{"formula": "NaLi3Be2Te3S", "sg": "Cm", "xc": "PET-MAD-S 1.6 (machine-learned potential)", "unit cell volume [Å³]": 427.0, "number of formula units Z": 2}
{"formula": "IrInBi", "sg": "F-43m", "xc": "TPSS", "unit cell volume [Å³]": 280.3, "number of formula units Z": 4, "volume per atom [Å³]": 23.36}
{"formula": "orthorhombic KCaBr₃", "sg": "Cmcm", "xc": "mBEEF", "unit cell volume (20 atoms) [Å³]": 669.4}
{"formula": "orthorhombic SrLa₂Rh₄As₄", "sg": "Pmmm", "xc": "r2SCAN", "unit cell volume [Å³]": 225.6, "number of formula units Z": 1}